First-principles data

With PBEsol+U+SOC, we obtain for Ba2VO4 (space group I4/mmm) (remark: other calculations of this phase find no net moment) a magnetic moment of 1.00 μB/formula unit. With r2SCAN, we obtain for Mn1 Ni3 (space group P6_3/mmc) a magnetic moment of 5.66 μB/formula unit. With r2SCAN+rVV10, we obtain for Ag7 Cd8 Cs1 (space group P-31m) a magnetic moment of 0.00 μB/formula unit. With r2SCAN+rVV10, we obtain for Br4 Rb1 Tl1 (space group I4_1/a) a magnetic moment of 0.00 μB/formula unit.